Within WC, cubic Ti3Sn (Pm-3m, #221) ((001)-plane biaxial strain: +1.6%, cell clamped out of plane) (remark: doubtful: the average over energy may be far from the value at the Fermi level itself, and can even change the other way) is found to have a density of states within about 0.2 eV of the Fermi energy of 1.528 states/eV per atom. Within PBEsol, trigonal Au3Cu2 (P-3m1, #164) (under uniaxial strain of +3.6% in the [11-20] direction, other dimensions fixed) is found to have a density of states within about 0.2 eV of the Fermi energy of 0.335 states/eV per atom and an axial stress under uniaxial loading (tensile positive) of 6.037 GPa.